crystal  symmetry  system  method  result
MgAl2SnN4  I-4  -  DFT (r2SCAN)  formation enthalpy -1.03 eV per atom
Sr4BiAsO  I4mm  (110) face, top layer a half layer of Sr, then Sr2BiAsO  r2SCAN+rVV10  lowest empty surface level below the bottom of the conduction band 0.29 eV; mean in-plane tensile surface stress 0.4 N/m
6H-CdI2  P-3m1  at 300 K  r2SCAN+rVV10  50% thermal conductivity accumulation frequency at 100 nm grain size 34 cm⁻¹; 90% thermal conductivity accumulation frequency at 100 nm grain size 69 cm⁻¹
B13C2  R-3m  -  PET-OMat-S (machine-learned potential)  formation enthalpy -0.10 eV per atom